DFT results

r²SCAN+U+rVV10 gives I4InTi (C2/m, No. 12) a mean spins with what they induce (Ti) of 1 μB. HSE06 hybrid DFT gives Zn_Al in sapphire (Al2O3) (remark: further charges may be stable) a zero phonon line (electron capture at charge 0) of 7.03 eV, a relaxation energy (electron capture at charge 0) of 0.81 eV, a mean phonon energy (electron capture at charge 0) of 85 meV, a lower bound on the Huang Rhys factor (electron capture at charge 0) of 9.5, a classical barrier to nonradiative capture (electron capture at charge 0) of 11.89 eV and an emission peak if radiative (electron capture at charge 0) of 6.22 eV. r2SCAN meta-GGA gives Ca2Hf7O16 (R-3, No. 148) a static permittivity of 18.5. r²SCAN+rVV10 predicts that BiRhRuO6 (Cc) has a density of 8.16 g/cm³, an energy above competing phases of 31 meV/atom, a cohesive energy of 4.71 eV/atom and a states at Fermi level of 0.20 per eV per atom. r2SCAN meta-GGA gives FeZn2 (Cmcm) a states at the Fermi level per eV per atom of its element (Fe 3d) of 0.45 and a states at the Fermi level per eV per atom of its element (Zn 3d) of 0.007. r2SCAN meta-GGA gives Y5Ir4Pd (P4/mmm) an absorption of a small sphere in water (400 to 700 nm) of 26 μm²/μm³ and an absorption of a small sphere in water (700 to 1350 nm) of 4.4 μm²/μm³. r2SCAN meta-GGA predicts that KScSe2 (P-3m1) has a lowest optical phonon at the zone centre (negative if imaginary) of 93.80 cm⁻¹, a mean electronic relative permittivity of 5.716, a long-wavelength refractive index (mean over directions) of 2.391 and a birefringence (extraordinary less ordinary index) of -0.433. r2SCAN meta-GGA gives HfN5Ti5 (C2/m, No. 12) an energy of formation of -1.81 eV per atom. r²SCAN+U+rVV10 shifted to the HSE06 gap predicts that Br8Co2Np (C2/m, No. 12) has a calculated onset above band gap of 0.17 eV, an onset of direct absorption at 10 per μm of 2.28 eV, a direct absorption at 589 nm of 1.2 per μm and an efficiency of an ideal solar cell 0.5 μm thick by direct absorption of 19.5 %. r2SCAN meta-GGA predicts that Au2NOSc6 (Fm-3m, No. 225) has an interband ε2 (3 eV) of 4.6 and an interband ε2 (5 eV) of 9.3. r2SCAN meta-GGA gives AuCa8Gd15O32 (Cm, No. 8) a density of 6.09 g/cm³, an energy above competing phases of 133 meV/atom and a cohesive energy of 6.36 eV/atom. DFT (PBEsol) predicts that Co3Ga2Ge (Cmmm) has a plasma energy (carriers by spin, majority) of 4.1 eV, a states at Fermi level (carriers by spin, majority) of 0.30 per eV per atom, an electron phonon coupling lambda (carriers by spin, majority) of 0.48, a transport electron phonon coupling (carriers by spin, majority) of 0.52, a plasma energy (carriers by spin, minority) of 2.6 eV and a states at Fermi level (carriers by spin, minority) of 0.11 per eV per atom. r²SCAN with HSE06 band edges predicts that N_Al in AlGaN2 (I-42d, No. 122) (optimal growth conditions for forming the defect) has a formation energy with Fermi level in mid gap of 9.01 eV. HSE06 hybrid DFT gives AgCuGa (P-6m2, No. 187) a volume of 15.2 Å³ per atom. r2SCAN meta-GGA predicts that F8TeZn2 (C2/m, No. 12) has a bulk modulus of 71 GPa. r²SCAN+U+rVV10 shifted to the HSE06 gap predicts that RbCoInCl6 (C2) has a refractive index at long wavelengths of 1.70, an electronic permittivity of 2.89, a refractive index at 589 nm of 1.73, a birefringence at long wavelengths of 0.019, a birefringence at 589 nm of 0.022 and a Abbe number of 37.